First-principles data

At the MACE-MPA-0 (machine-learned potential) level, Na2SiO3 [Cmc21] shows a cell volume (Z = 4) of 320.5 Å³.

At the MACE-MPA-0 (machine-learned potential) level, potassium tantalate (KTaO3) [R3m] shows a cell volume (hexagonal axes, 15 atoms) of 196.6 Å³.

According to DFT-PBEsol, Si2AsP3O14 [P1] has a cell volume of 196.1 Å³, a number of formula units Z of 1 and a volume per atom of 9.807 Å³.

According to MACE-MPA-0 (machine-learned potential), PdNiGeSi [Pmn21] has a cell volume of 114.2 Å³, a number of atoms in the cell of 8 and a volume per atom of 14.27 Å³.

According to DFT-r2SCAN, P2S2Se [Immm] has a cell volume (10 atoms) of 185.5 Å³.

At the DFT-r2SCAN level, Y5Ge3 [I4/mcm] shows a cell volume of 806.1 Å³ and a number of formula units Z of 4.

According to vdW-DF2, Sr4AuHg3 [Pmm2] has a cell volume of 269.2 Å³ and a number of formula units Z of 1.

According to PET-OMat-S (machine-learned potential), NiCu7In4 [P-3m1] has a cell volume of 179.6 Å³, a number of formula units Z of 1 and a volume per atom of 14.97 Å³.

According to DFT-PBEsol, cotunnite-type barium hydride has a cell volume of 213.9 Å³ and a number of atoms in the cell of 12.

According to MS-B86bl, Sn7S2Se2Te3 [C2/m] has a cell volume of 801.4 Å³, a number of atoms in the cell of 28 and a volume per atom of 28.62 Å³.

According to DFT-r2SCAN, Pt2AuAl [P4/nmm] has a cell volume (8 atoms) of 122.5 Å³ and a volume per atom of 15.31 Å³.

According to r2SCAN+rVV10, Ga3Sb2As [Cmc21] has a cell volume (24 atoms) of 633.4 Å³ and a volume per atom of 26.39 Å³.

At the r2SCAN+D3(BJ) level, Hf3PtS4Te4 [P2/m] shows a cell volume (Z = 1) of 317.1 Å³.

At the r2SCAN+rVV10 level, C11H12F2N4O3 [P21] shows a cell volume (Z = 2) of 572.8 Å³.

At the DFT-PBEsol level, KPt2As2 [I4/mmm] shows a cell volume of 220.9 Å³ and a number of formula units Z of 2.

At the B3LYP level, PbFeO(BO3) [Pnma] shows a cell volume (Z = 4) of 373.5 Å³.

At the PET-OMAD-S+D3(BJ) (machine-learned potential) level, Mg2SeIBr [C2/m] shows a cell volume of 488.5 Å³, a number of formula units Z of 4 and a volume per atom of 24.42 Å³.

According to DFT-PBE, cubic perovskite lead metastannate has a cell volume of 69.67 Å³ and a number of atoms in the cell of 5.

According to DFT-r2SCAN, HgIn3 [R-3m] has a cell volume (hexagonal axes, 12 atoms) of 314.5 Å³.

According to r2SCAN+rVV10, TiTaBi2 [C2/m] has a cell volume of 719.7 Å³ and a number of formula units Z of 8.

At the DFT-PBEsol level, Li2MgSnS4 [I-4] shows a cell volume of 353.5 Å³, a number of formula units Z of 2 and a volume per atom of 22.09 Å³.

According to DFT-HSE06, InAl3Sb4 [Cm] has a cell volume of 490.5 Å³ and a number of atoms in the cell of 16.

At the TM level, ScTa5 [P-62m] shows a cell volume (6 atoms) of 113.6 Å³ and a volume per atom of 18.94 Å³.

According to SG4, Pd2P [Fm-3m] has a cell volume of 179.5 Å³ and a number of atoms in the cell of 12.